Calculated properties

When ZnAl2Te2Se2 [P1] is calculated with r2SCAN+rVV10, the mean phonon frequency (Zn) is 139 cm-1, the mean phonon frequency (Al) is 297 cm-1, the mean phonon frequency (Te) is 110 cm-1 and the mean phonon frequency (Se) is 146 cm-1.

When LiRhS2 [P-3m1] is calculated with r²SCAN, the mean phonon frequency (Li) is 244 cm-1, the mean phonon frequency (Rh) is 193 cm-1 and the mean phonon frequency (S) is 276 cm-1.